DFT-PBEsol predicts that Ag2HgSbTe4 in I-42m has a unit-cell volume of 536.9 Å³ and a number of atoms in the cell of 16.

SevenNet-0 (machine-learned potential) predicts that CaGaF5 in C2/m has a unit cell volume of 208.4 Å³ and a number of atoms in the cell of 14.

DFT-PBEsol gives Pt3Sb in I4/mmm a conventional cell volume of 267.2 Å³ and a number of atoms in the cell of 16.

hybrid DFT (HSE06) gives Gd3RbK2S6 in C2/m a volume of the unit cell (Z = 2) of 652.4 Å³.

DFT-PBEsol gives Ge5Si in P2/m a unit cell volume (Z = 2) of 269.2 Å³ and a volume per atom of 22.43 Å³.

PET-OMat-S+D3(BJ) (machine-learned potential) gives ZrTeHI in R3m a cell volume (hexagonal axes) of 264.8 Å³, a number of atoms in the cell of 12 and a volume per atom of 22.07 Å³.

r2SCAN+D3 gives ZrI2 in Cm a cell volume (Z = 10) of 997.2 Å³ and a volume per atom of 33.24 Å³.

hybrid DFT (HSE06) gives BaCuO2 in Pnma a cell volume V (Z = 4) of 259.7 Å³ and a volume per atom of 16.23 Å³.

SevenNet-l3i5 (machine-learned potential) gives NbWRu2Rh2 in Imm2 a volume of the conventional unit cell (12 atoms) of 185.8 Å³ and a volume per atom of 15.48 Å³.

r2SCAN+rVV10 gives VOsSb in F-43m a cell volume (12 atoms) of 219.0 Å³.

DFT (r2SCAN) predicts that SrMg2As2 in P-3m1 has a cell volume V of 125.2 Å³ and a number of formula units Z of 1.

r2SCAN+U predicts that Li5CuCo3Si3O12 in Pc has a unit cell volume of 495.4 Å³ and a number of formula units Z of 2.

r2SCAN+U gives CsCoCrF6 in C2/m a volume of the conventional unit cell of 559.1 Å³, a number of atoms in the cell of 36 and a volume per atom of 15.53 Å³.

DFT-PBEsol predicts that Zn3Sc2Os in P4/mmm has a volume of the conventional unit cell (Z = 1) of 96.95 Å³ and a volume per atom of 16.16 Å³.

hybrid DFT (HSE06) predicts that LaTa3O9 in Pnma has a conventional cell volume (52 atoms) of 632.3 Å³ and a volume per atom of 12.16 Å³.

DFT-PBEsol predicts that WTiSi2 in Pmc21 has a unit cell volume of 113.2 Å³ and a number of atoms in the cell of 8.